First-principles data

[r²SCAN+rVV10] Ti2TeSe6 in C2/m, #12: lattice parameter along the a axis = 16.50 Å, b-axis lattice constant = 3.676 Å, cell parameter along the c axis = 7.562 Å, ρ = 5.207 g cm⁻³, average nearest-neighbor distance ⟨dNN⟩ = 2.579 Å, cell angle beta (conventional cell) = 104.1 degrees
[r²SCAN+rVV10 with HSE06 band edges] P63/mmc La(0001) on I4/mmm Ca4Bi2O(001) (remark: this method failed a lab check: a barrier's change between two metals on one substrate): electron Schottky barrier = -0.08 eV, hole Schottky barrier = 1.01 eV
[r²SCAN+U+rVV10] Mn2VI6 in C2/m, #12: energy above the convex hull = 0.0 meV per atom, ρ = 5.06 g cm⁻³, E_form (SOC) = -0.805 eV atom⁻¹
[HSE06] BaSrYTaO6 in I-4, #82: lattice parameter along the a axis = 5.867 Å, cell parameter along the c axis = 8.445 Å, ρ = 6.750 g cm⁻³, average nearest-neighbor distance ⟨dNN⟩ = 2.157 Å
[HSE06] La_Ti substitutional defect at the Si(110)/C49-TiSi2(021) interface, 1.19×10¹⁴ per cm² (remark: the contact is strongly strained; an idealized interface; the same calculation in r2SCAN failed its lab check): E_rel vs. main interface site, Ti-substitutional, third layer of C49-TiSi2 = 0.00 eV, substitutional impurity energy on the Ti site in bulk C49-TiSi2, relative to the main interface site = 3.26 eV
[r²SCAN+rVV10] PdSiTe3 in C2/m: mean atoms-in-molecules (AIM) charge on Pd = -0.13 e, mean atoms-in-molecules (AIM) charge on Si = 0.82 e, mean atoms-in-molecules (AIM) charge on Te = -0.23 e
[r²SCAN] SrMgPdSn2 in P4/nmm: DOS at the Fermi level (SOC included) = 0.40 per eV per atom
[r²SCAN] BaIrF6 in R-3, #148: calculated band-gap energy = 0.58 eV